amorphous C63H18Si13N6 at 2.643 g/cm³ by r²SCAN+rVV10 (remark: a learned potential made the glass; the glass is under strong stress) => vibrational entropy S<sub>vib</sub> at 300 K 0.732 k_B per atom, zero-point vibrational energy (ZPVE) 177 meV/atom
non-crystalline 70.1TiO<sub>2</sub>·16.9Nb<sub>2</sub>O<sub>5</sub>·13Bi<sub>2</sub>O<sub>3</sub> by r²SCAN+rVV10 (remark: a learned potential made the glass) => vibrational entropy S<sub>vib</sub> at 300 K 2.38 k_B per atom, zero-point vibrational energy (ZPVE) 69.5 meV/atom
non-crystalline Ge<sub>9</sub>Se<sub>83</sub>S<sub>8</sub> by r²SCAN+rVV10 (remark: a learned potential made the glass) => vibrational entropy S<sub>vib</sub> at 300 K 5.15 k_B per atom, zero-point vibrational energy (ZPVE) 26.9 meV/atom
non-crystalline 62Al<sub>2</sub>O<sub>3</sub>·25P<sub>2</sub>O<sub>5</sub>·13Na<sub>2</sub>O by r²SCAN+rVV10 (remark: a learned potential made the glass) => vibrational entropy S<sub>vib</sub> at 300 K 1.82 k_B per atom, zero-point vibrational energy (ZPVE) 94.0 meV/atom
non-crystalline Ge<sub>9</sub>Se<sub>67</sub>S<sub>24</sub> by r²SCAN+rVV10 (remark: a learned potential made the glass) => vibrational entropy S<sub>vib</sub> at 300 K 4.88 k_B per atom, zero-point vibrational energy (ZPVE) 30.0 meV/atom
amorphous Ga7Te78Se15 by r²SCAN+rVV10 (remark: a learned potential made the glass) => vibrational entropy S<sub>vib</sub> at 300 K 5.97 k_B per atom, zero-point vibrational energy (ZPVE) 18.3 meV/atom
amorphous Ni66Si27P7 by DFT (r2SCAN) (remark: a learned potential made the glass; some cells are partly ordered) => vibrational entropy S<sub>vib</sub> at 300 K 3.25 k_B per atom, zero-point vibrational energy (ZPVE) 43.4 meV/atom
non-crystalline 40.4Bi<sub>2</sub>O<sub>3</sub>·35.1Al<sub>2</sub>O<sub>3</sub>·24.6TeO<sub>2</sub> by r²SCAN+rVV10 (remark: a learned potential made the glass) => vibrational entropy S<sub>vib</sub> at 300 K 2.71 k_B per atom, zero-point vibrational energy (ZPVE) 67.1 meV/atom
non-crystalline 57.9HfO<sub>2</sub>·32.8SrO·9.3Sc<sub>2</sub>O<sub>3</sub> by r²SCAN+rVV10 (remark: a learned potential made the glass) => vibrational entropy S<sub>vib</sub> at 300 K 2.65 k_B per atom, zero-point vibrational energy (ZPVE) 62.0 meV/atom
non-crystalline Si<sub>0.82</sub>Zr<sub>0.18</sub>O<sub>0.494</sub>N<sub>1.004</sub> by r²SCAN+rVV10 (remark: a learned potential made the glass) => vibrational entropy S<sub>vib</sub> at 300 K 1.48 k_B per atom, zero-point vibrational energy (ZPVE) 103 meV/atom
non-crystalline 35.1La<sub>2</sub>O<sub>3</sub>·64.9HfO<sub>2</sub> by r²SCAN+rVV10 (remark: a learned potential made the glass) => vibrational entropy S<sub>vib</sub> at 300 K 2.85 k_B per atom, zero-point vibrational energy (ZPVE) 57.7 meV/atom
non-crystalline 61.1SnO<sub>2</sub>·14.6In<sub>2</sub>O<sub>3</sub>·12.5Ga<sub>2</sub>O<sub>3</sub>·11.8Al<sub>2</sub>O<sub>3</sub> by r²SCAN+rVV10 (remark: a learned potential made the glass) => vibrational entropy S<sub>vib</sub> at 300 K 2.29 k_B per atom, zero-point vibrational energy (ZPVE) 71.1 meV/atom
non-crystalline 41.8Al<sub>2</sub>O<sub>3</sub>·58.2ZrO<sub>2</sub> by r²SCAN+rVV10 (remark: a learned potential made the glass) => vibrational entropy S<sub>vib</sub> at 300 K 1.86 k_B per atom, zero-point vibrational energy (ZPVE) 80.8 meV/atom
non-crystalline Sb<sub>48</sub>Se<sub>52</sub> by r²SCAN+rVV10 (remark: a learned potential made the glass) => vibrational entropy S<sub>vib</sub> at 300 K 5.50 k_B per atom, zero-point vibrational energy (ZPVE) 21.1 meV/atom
non-crystalline AlO<sub>0.644</sub>N<sub>0.571</sub> by r²SCAN+rVV10 (remark: a learned potential made the glass) => vibrational entropy S<sub>vib</sub> at 300 K 1.48 k_B per atom, zero-point vibrational energy (ZPVE) 93.1 meV/atom
amorphous Ta77Si23 by DFT (r2SCAN) (remark: a learned potential made the glass) => vibrational entropy S<sub>vib</sub> at 300 K 4.22 k_B per atom, zero-point vibrational energy (ZPVE) 32.5 meV/atom